Simulation summary

r²SCAN+U run on orthorhombic copper chromium oxide CuCrO₄(010) slab in No. 63, on: cation finished: adsorption energy of H2O on a metal or metalloid ion = -0.76 eV, adsorption energy of NH3 on a metal or metalloid ion = -0.94 eV, adsorption energy of H2O on a metal or metalloid ion less that of NH3 = 0.18 eV